First-principles data

* Al4 S1 Se1 Si2 [C2]: GGA-PBEsol unit cell volume 357.7 Å³, number of atoms in the cell 16